MACE-MPA-0 (machine-learned potential) gives Ti2GaN (R3m) a c44 of 91.27 GPa, a Poisson's ratio (Hill) of 0.234, a longitudinal sound velocity vl (polycrystalline) of 6.960 km s⁻¹, a shear sound speed (polycrystalline) of 4.100 km s⁻¹ and a Debye characteristic temperature from elastic data of 573.9 K.
PET-OMAD-S (machine-learned potential) predicts that Ca3BiBrCl2 (P4/mmm) has a c44 of 14.67 GPa, a Poisson's ratio (Hill) of 0.243, a longitudinal sound velocity vl (polycrystalline) of 4.051 km s⁻¹, a shear sound speed (polycrystalline) of 2.360 km s⁻¹ and a Debye characteristic temperature from elastic data of 249.0 K.
DFT-HSE06 gives MgAgP (P4/nmm) a c44 of 41.63 GPa, a Poisson's ratio (Hill) of 0.303, a longitudinal sound velocity vl (polycrystalline) of 5.114 km s⁻¹, a shear sound speed (polycrystalline) of 2.718 km s⁻¹ and a Debye characteristic temperature from elastic data of 346.9 K.
PET-OMat-S (machine-learned potential) gives Co4Cu3 (I4/mmm) a c44 of 109.5 GPa, a Poisson's ratio (Hill) of 0.313, a longitudinal sound velocity vl (polycrystalline) of 5.392 km s⁻¹, a shear sound speed (polycrystalline) of 2.812 km s⁻¹ and a Debye characteristic temperature from elastic data of 417.8 K.
SevenNet-0 (machine-learned potential) gives Nb2In (I4/mmm) a c44 of 46.56 GPa, a Poisson's ratio (Hill) of 0.397, a longitudinal sound velocity vl (polycrystalline) of 4.354 km s⁻¹, a shear sound speed (polycrystalline) of 1.799 km s⁻¹ and a Debye characteristic temperature from elastic data of 223.9 K.
MACE-MPA-0 (machine-learned potential) predicts that Lu2S (P4/nmm) has a c44 of 39.02 GPa, a Poisson's ratio (Hill) of 0.257, a longitudinal sound velocity vl (polycrystalline) of 3.545 km s⁻¹, a shear sound speed (polycrystalline) of 2.028 km s⁻¹ and a Debye characteristic temperature from elastic data of 234.3 K.
SevenNet-0 (machine-learned potential) gives Ti2CAs (P63/mmc) a c44 of 101.4 GPa, a Poisson's ratio (Hill) of 0.330, a longitudinal sound velocity vl (polycrystalline) of 6.565 km s⁻¹, a shear sound speed (polycrystalline) of 3.304 km s⁻¹ and a Debye characteristic temperature from elastic data of 463.4 K.
PET-OMat-S (machine-learned potential) gives KMgSbCl6 (P312) a c44 of 5.73 GPa, a Poisson's ratio (Hill) of 0.321, a longitudinal sound velocity vl (polycrystalline) of 3.118 km s⁻¹, a shear sound speed (polycrystalline) of 1.601 km s⁻¹ and a Debye characteristic temperature from elastic data of 169.9 K.
PET-OMAD-S+D3(BJ) (machine-learned potential) gives LaAg2InO4 (P-3m1) a c44 of 2.38 GPa and a Poisson's ratio (Hill) of 0.446.
PET-OMAD-S (machine-learned potential) gives SrAl2SnSi (I4mm) (remark: doubtful: it relaxed to a cell whose proportions differ from the given one's by over 8%) a c44 of 4.15 GPa, a Poisson's ratio (Hill) of 0.416, a longitudinal sound velocity vl (polycrystalline) of 3.585 km s⁻¹, a shear sound speed (polycrystalline) of 1.356 km s⁻¹ and a Debye characteristic temperature from elastic data of 160.7 K.
PET-OMat-S (machine-learned potential) predicts that Sc2Ir3Zn (P-3m1) has a c44 of 44.92 GPa, a Poisson's ratio (Hill) of 0.351, a longitudinal sound velocity vl (polycrystalline) of 4.321 km s⁻¹, a shear sound speed (polycrystalline) of 2.069 km s⁻¹ and a Debye characteristic temperature from elastic data of 275.7 K.
MACE-MPA-0 (machine-learned potential) predicts that MgCu2SnSe4 (P-42m) has a c44 of 24.36 GPa and a Poisson's ratio (Hill) of 0.341.
DFT-HSE06 gives BaCa3Sb2O (I4mm) a c44 of 22.58 GPa, a Poisson's ratio (Hill) of 0.224, a longitudinal sound velocity vl (polycrystalline) of 4.126 km s⁻¹, a shear sound speed (polycrystalline) of 2.461 km s⁻¹ and a Debye characteristic temperature from elastic data of 265.4 K.
MACE-MPA-0 (machine-learned potential) predicts that Mn4CoNi15 (P4/mmm) has a c44 of 127.2 GPa, a Poisson's ratio (Hill) of 0.279, a longitudinal sound velocity vl (polycrystalline) of 6.227 km s⁻¹, a shear sound speed (polycrystalline) of 3.446 km s⁻¹ and a Debye characteristic temperature from elastic data of 508.6 K.
SevenNet-l3i5 (machine-learned potential) predicts that Mo3Mn2 (P4/mmm) has a c44 of 108.2 GPa, a Poisson's ratio (Hill) of 0.325, a longitudinal sound velocity vl (polycrystalline) of 5.576 km s⁻¹, a shear sound speed (polycrystalline) of 2.841 km s⁻¹ and a Debye characteristic temperature from elastic data of 394.6 K.
MACE-MPA-0 (machine-learned potential) predicts that Y2Ga (I4/mmm) has a c44 of 34.45 GPa, a Poisson's ratio (Hill) of 0.296, a longitudinal sound velocity vl (polycrystalline) of 4.129 km s⁻¹, a shear sound speed (polycrystalline) of 2.222 km s⁻¹ and a Debye characteristic temperature from elastic data of 247.1 K.